First-principles data

## rhombohedral PtCuAl₄ (No. 166)
optB86b-vdW results
volume of the unit cell (hexagonal axes, 18 atoms): 299.9 Å³
volume per atom: 16.66 Å³

## Pd2InAs (Pmn21)
LDA results
unit cell volume (8 atoms): 136.2 Å³

## orthorhombic CaSmGa (No. 62)
r2SCAN results
unit-cell volume: 324.2 Å³
number of formula units Z: 4

## rhombohedral LiIrAs₂O₆ (No. 146)
r2SCAN results
remark: doubtful: two programs disagree under PBEsol
cell volume (hexagonal axes, 30 atoms): 367.7 Å³

## hexagonal Li₂Ba₂AsBi (No. 187)
r2SCAN results
cell volume V (6 atoms): 182.1 Å³

## monoclinic Pt₂Ag₅Au₄ (No. 10)
r2SCAN results
volume of the conventional unit cell (Z = 1): 191.5 Å³

## monoclinic Sc(AsF₆)F₂ (No. 14)
r2SCAN+rVV10 results
volume of the unit cell: 597.6 Å³
number of formula units Z: 4
volume per atom: 14.94 Å³

## orthorhombic Ni₃Ag₃Al₂ (No. 25)
PET-OMat-S (machine-learned potential) results
unit cell volume (8 atoms): 113.2 Å³

## NaCdAs (P4/nmm)
r2SCAN results
conventional cell volume: 141.5 Å³
number of formula units Z: 2
volume per atom: 23.59 Å³

## monoclinic Pb₂CdO₂I₂ (No. 12)
r2SCAN+rVV10 results
volume of the conventional unit cell: 355.6 Å³
number of atoms in the cell: 14

## Hf2Ni (I4/mcm)
r2SCAN results
unit cell volume (12 atoms): 212.6 Å³
volume per atom: 17.72 Å³

## trigonal Au₅Ag₄Bi (No. 156)
r2SCAN results
unit cell volume: 210.9 Å³
number of atoms in the cell: 10